Simulation summary

When Ir2CuB2 (I4/mmm) is calculated with r2SCAN meta-GGA, the small-sphere absorption in water over the 400–700 nm range is 9.8 μm²/μm³ and the small-sphere absorption in water over the 700–1350 nm range is 5.5 μm²/μm³. We ran r2SCAN meta-GGA on LaYNi10 (Pmmm) and found that its formation energy per atom is -0.26 eV/atom. When LaPd₄Ge (Cmmm) is calculated with r2SCAN meta-GGA, the average La Bader charge is 1.66 e, the average Pd Bader charge is -0.44 e and the average Ge Bader charge is 0.11 e. When Am(IO₃)₃ (P2₁/c) is calculated with r2SCAN shifted to the HSE06 gap, the photon energy at which the direct absorption coefficient reaches 1 μm⁻¹ is 3.49 eV, the computed absorption onset energy minus bandgap is 0.06 eV, the photon energy at which the direct absorption coefficient reaches 10 μm⁻¹ is 5.55 eV, the direct contribution to the absorption coefficient at 589 nm is 0.00 per μm and the maximum theoretical PV efficiency for a 0.5-micrometer-thick absorber (direct absorption only) is 0.9 %. When InGa5N4As2 (P1) is calculated with PET-OMat-S (machine-learned potential), the mean atomic volume is 15.8 Å3/atom. When holes in BiOS (I4/mmm) is calculated with HSE06 + spin-orbit coupling, the Seebeck coefficient at 300 K and a carrier concentration of 1e+18 cm⁻³ is 671 μV/K, the Seebeck coefficient at 300 K and a carrier concentration of 1e+19 cm⁻³ is 472 μV/K, the Seebeck coefficient at 300 K and a carrier concentration of 1e+20 cm⁻³ is 276 μV/K and the Seebeck coefficient at 300 K and a carrier concentration of 1e+21 cm⁻³ is 92 μV/K. We ran evGW0@r2SCAN on Sn₃P₄ (P-43m) and found that its computed band gap Eg is 1.54 eV. We ran a learned potential, on a structure that the potential relaxed and DFT didn't on Ti₂Nb₂W₂Zn (I4/mmm) and found that its MLIP-relaxed volume (no DFT relaxation) is 16.48 Å3/atom, its MLIP formation energy (MLIP-relaxed structure, no DFT relaxation) is -0.051 eV/atom and its energy relative to competing phases from a machine-learning potential, on a geometry optimized with the potential but not with DFT is 49 meV/atom.